Calculated properties

| Formula | Space group | Case | Functional | Remark | Result |
|---|---|---|---|---|---|
| orthorhombic Sr3GeBr2 | Immm | - | strained cells' levels (r2SCAN, without spin-orbit coupling) | - | deformation potential E_def of the valence band 2.7 eV |
| film of hexagonal Co (0001) on hexagonal CdS (0001)B, lattice match 2 | - | - | r2SCAN+rVV10 | this method failed a lab check: work of separation | work of separation W_sep 1.98 J m-2 |
| NbRh | Pmma | neutral Rh vacancy, site 2f at 0.25 0.5 0.53, Rh-rich | r²SCAN | - | unrelaxed defect formation energy 3.17 eV; total magnetic moment change ΔM 0.0 μ_B |
| orthorhombic Bi2NiCu3Au2 | Amm2 | - | MACE-MPA-0 (machine-learned potential) | - | bulk modulus B0 83 GPa |
| tetragonal HfFr4Po4 | I-42m | - | r2SCAN+rVV10 | - | energy above the ground-state hull 0.0 meV/atom; ρ 6.41 g/cc; formation energy per atom including spin-orbit coupling -0.913 eV/atom |
| hexagonal Al3PdNi2Hf3 | P-62m | - | r²SCAN | - | Hf-site Vzz 10.5 ×10²¹ V/m²; quadrupole asymmetry parameter for hafnium 0.48; unsigned quadrupole coupling constant (QCC) of Hf 858 MHz; highest Hf NQR frequency 179 MHz; Ni-site Vzz 4.37 ×10²¹ V/m²; quadrupole asymmetry parameter for nickel 0.00 |
| orthorhombic SnRu6Hf5 | Immm | neutral boron in an interstitial position, cell size N_atoms = 24 | r2SCAN+rVV10 | - | electronic density of states near the Fermi level (within about 0.4 eV) 0.286 states/eV per atom |
| hexagonal CdZnFr2As2 | P-6m2 | - | HSE | - | ΔEf -0.41 eV/atom |
| tetragonal InMg2Sm3 | P4/mmm | - | r²SCAN | - | shear modulus G 23 GPa; E 58 GPa |
| tetragonal NpSb | P4/mmm | Mössbauer hyperfine parameters of 237Np | r2SCAN+rVV10 | - | δ(Np) relative to NpAl2 15 mm/s |
| TiTaB | Cmcm | - | r²SCAN | - | Ti 3d orbital occupancy per atom 2.8; normalized first moment of the occupied Ti 3d projected density of states about EF -1.79 eV; Ta 5d orbital occupancy per atom 4.0; normalized first moment of the occupied Ta 5d projected density of states about EF -1.81 eV; B 2p orbital occupancy per atom 2.6; normalized first moment of the occupied B 2p projected density of states about EF -3.51 eV |
| cubic SnRhTcHf | F-43m | - | r²SCAN | - | Hf 5d orbital occupancy per atom 2.9; normalized first moment of the occupied Hf 5d projected density of states about EF -3.36 eV; Tc 4d orbital occupancy per atom 6.5; normalized first moment of the occupied Tc 4d projected density of states about EF -2.32 eV; Rh 4d orbital occupancy per atom 8.3; normalized first moment of the occupied Rh 4d projected density of states about EF -3.67 eV |
| orthorhombic Cu4Si | Cmmm | - | HSE | - | ΔEf 0.06 eV/atom |
| monoclinic Pd5Sb | C2/m | - | r²SCAN | - | mean imaginary part of the interband dielectric function from 800 to 2500 nm 48 |
| Tl2BaCeCl8 | Pmmm | - | r2SCAN with spin–orbit coupling | - | r2SCAN band gap with spin-orbit coupling 0.30 eV |
| monoclinic NdCe2Rb3S6 | C2/m | - | r2SCAN+rVV10 | - | Rb 4p orbital occupancy per atom 6.0; occupied Rb 4p band center relative to the valence band maximum -11.83 eV; Ce 5d orbital occupancy per atom 1.7; Ce 4f orbital occupancy per atom 1.2; occupied Ce 4f band center relative to the valence band maximum -0.32 eV; Nd 5d orbital occupancy per atom 1.7 |
| tetragonal SnCo2Mg | P4/mmm | - | MACE-MPA-0 (machine-learned potential) | - | VRH shear modulus G 62.59 GPa; Young's modulus (Voigt–Reuss–Hill average) 158.1 GPa; C11 211.4 GPa; C12 52.08 GPa; C13 82.93 GPa; C33 146.8 GPa |
| monoclinic AsIO5 | Cc | - | r²SCAN | - | energy above the ground-state hull 49 meV/atom; E_coh per atom 3.28 eV/atom; ρ 4.40 g/cc; formation energy per atom including spin-orbit coupling -0.656 eV/atom |
| tetragonal Co2Fe | I4/mmm | - | r²SCAN | - | ε″ (interband, 0.5 eV) 24; ε″ (interband, 0.75 eV) 19; ε″ (interband, 1 eV) 16; ε″ (interband, 1.25 eV) 20; ε″ (interband, 1.5 eV) 16; ε″ (interband, 2 eV) 14 |
| orthorhombic PtPd2MnO6 | Cmmm | - | r²SCAN | - | magnetization M 0.47 μ_B/atom |
| cubic Ga4Pt4Sr3 | I-43m | - | r²SCAN | - | Sr-site Vzz -15.1 ×10²¹ V/m²; quadrupole asymmetry parameter for strontium 0.00; unsigned quadrupole coupling constant (QCC) of Sr 111 MHz; highest Sr NQR frequency 18.5 MHz; Ga-site Vzz -10.7 ×10²¹ V/m²; quadrupole asymmetry parameter for gallium 0.00 |
| perovskite OsSrO3(0 0 1) slab | Pnma | 2 O termination above O | r²SCAN | - | local magnetic moment of the topmost Os atoms 0.50 μ_B |
| rhombohedral UInI6 | R-3 | - | r2SCAN+U | - | CBM effective mass 1.20 m₀ |
| ZrTe5 | Cmcm | holes | HSE06 with spin–orbit coupling | - | thermoelectric power at 300 K and a carrier density of 1e+19 cm⁻³ 154 μV K⁻¹; thermoelectric power at 300 K and a carrier density of 1e+20 cm⁻³ 84 μV K⁻¹ |
| monoclinic TeSe2 | C2 | - | r2SCAN+rVV10 | - | elastic stiffness C44 28.9 GPa; elastic stiffness C55 25.2 GPa; elastic stiffness C66 10.9 GPa; elastic stiffness C15 6.7 GPa; elastic stiffness C25 -8.3 GPa; elastic stiffness C35 3.0 GPa |
| rucklidgeite (Bi2PbTe4) | - | - | HSE06 with spin–orbit coupling | - | intrinsic thermopower at 300 K -43 μV K⁻¹; intrinsic thermopower at 600 K 27 μV K⁻¹; intrinsic thermopower at 900 K 38 μV K⁻¹ |
| monoclinic SnCoMn2C | C2/m | - | r²SCAN | - | magnetization M 0.00 μ_B/atom |
| tetragonal LaC2 | I4/mmm | (001) surface, ending in C over La | r²SCAN | - | outward shift δz of outer C atoms with respect to mid-slab -0.03 Å |
| tetragonal Be2Na4K2O5 | P42/mnm | at T = 300 K | r²SCAN | - | single-grain lattice thermal conductivity κl (a axis, 100 nm grain) 3.1 W/m-K; lattice contribution to the thermal conductivity along b within one grain of size 100 nm 3.1 W/m-K; intragrain lattice thermal conductivity along c for a grain size of 100 nm 1.5 W/m-K |
| tetragonal Bi2GdO4I | P4/mmm | - | r²SCAN | - | CBM effective mass 0.24 m₀ |
| tetragonal Ga4CuPt3Ba2 | P-4m2 | - | r²SCAN | - | dNN(Cu–Ga) 2.55 Å; dNN(Pt–Ga) 2.55 Å; dNN(Ba–Pt) 3.39 Å |
| tetragonal NaIF | I4/mmm | - | r2SCAN+SOC | - | mean atomic volume 24.1 Å³/atom |